Computed values

## RbOCN (space group Ima2)
r²SCAN results
total magnetic moment: 0.00 μB per formula unit

## La$_2$Zn$_2$BN$_3$ (space group Imm2, #44)
r²SCAN results
net magnetic moment per formula unit: 0.00 μB